First-principles data

1. arsenopyrite-type FeAsSe: r²SCAN+SOC (remark: The undoped crystal's own electrons and holes change the coefficient by 10 μV/K or more up to 10¹⁹ per cm³ at 600 K and up to 10²⁰ at 900 K, and the second set's often at heavier doping and lower temperature too. Those values, of which some even have their sign reversed, hang on the gap, and on giving electrons and holes the same relaxation time. r2SCAN usually makes a gap too narrow) Seebeck coefficient α at 300 K without doping 52 μV/K, Seebeck coefficient α at 600 K without doping -33 μV/K, Seebeck coefficient α at 900 K without doping -90 μV/K
2. Ca3In11 (No. 71): r2SCAN B0 42 GPa
3. Zn3WN4 (No. 121): HSE06 calculated minimum vertical band gap 3.479 eV
4. Sr2EuSbO6 (No. 14): r²SCAN shifted to the HSE06 gap refractive index extrapolated to infinite wavelength 1.83, high-frequency relative permittivity 3.35, n at 589 nm 1.86, birefringence in the long-wavelength limit 0.013, Δn(589 nm) 0.016, Abbe number Vd 38
5. Pt2HfGa (No. 194): r2SCAN real part ε1 of the complex permittivity for 633 nm light 5.9, optical dielectric constant (imaginary part, 633 nm) 11
6. TiNb2VN4 (No. 25): r²SCAN+SOC calculated electronic band gap 0.00 eV
7. indium monophosphide, calcium substituting for indium, in the growth that favours it most: r²SCAN+rVV10 with HSE06 band edges formation energy in the +1 charge state with the Fermi level at the valence band maximum 3.09 eV, formation energy in the 0 charge state with the Fermi level at the valence band maximum 2.36 eV, formation energy in the -1 charge state with the Fermi level at the valence band maximum 2.45 eV
8. CdInPSe (No. 160), lithium substituting for cadmium: HSE06 acceptor ionization energy (0/1-) 0.05 eV, transition level ε(0/1-) measured down from the CBM 1.31 eV